Computed values

- BeCuOs4Zr3 (C2/m): r²SCAN total spin moment per formula unit 0.00 μB
- Sc3Ti3FeBiSb (P-6): PBEsol (remark: another spin order may be lower) total spin moment per formula unit 2.15 μB
- post-aragonite strontium carbonate: r²SCAN+rVV10 total spin moment per formula unit 0.00 μB
- Pd2PbSb (P-6m2): r²SCAN total spin moment per formula unit 0.00 μB
- Pd3VSc2 (P2/m): HSE06 (remark: another spin order may be lower) total spin moment per formula unit 3.16 μB
- trivanadium tetrasulfide (C2/m): HSE06 (remark: other calculations of this phase find no net moment) total spin moment per formula unit 2.00 μB
- FeInLa2O6 (R-3): r²SCAN+rVV10 (remark: not the ground state) total spin moment per formula unit 5.0 μB
- PdPt3Fe4 (C2/m): PBEsol (remark: another spin order may be lower) total spin moment per formula unit 12.9 μB
- Rh3Mg2Dy (P-3m1): r²SCAN (remark: 4f moments left out) total spin moment per formula unit 0.00 μB
- In2PtBr6 (Fm-3m): r²SCAN+rVV10 total spin moment per formula unit 0.00 μB
- Au4Cr (I4/m): PBE (remark: other calculations of this phase find no net moment) total spin moment per formula unit 3.87 μB
- ZrTi2Al (Cmcm): r²SCAN total spin moment per formula unit 0.00 μB
- MgBa2Ge2 (P4/mbm): r²SCAN total spin moment per formula unit 0.41 μB
- O3-ScNaO2: PBE total spin moment per formula unit 0.00 μB
- BiY2Sb (R-3m): r²SCAN total spin moment per formula unit 0.00 μB
- V2TiNa3O6 (C2/m): r²SCAN+U total spin moment per formula unit 0.00 μB
- AlVB4 (Immm): r²SCAN total spin moment per formula unit 0.00 μB
- RbSbS2 (P-1): PBE total spin moment per formula unit 0.00 μB
- MnCdOF2 (Cc): r²SCAN+U total spin moment per formula unit 0.00 μB
- CeSnPN (R-3m): r²SCAN+rVV10 total spin moment per formula unit 0.00 μB
- chalcostibite copper antimony disulfide: PBE total spin moment per formula unit 0.00 μB
- Zr2CS2 (P-3m1): r²SCAN total spin moment per formula unit 0.00 μB
- NbHf3C4 (P6_3/mmc): r²SCAN total spin moment per formula unit 0.00 μB
- Ga2La4O9 cuspidine: r²SCAN total spin moment per formula unit 0.00 μB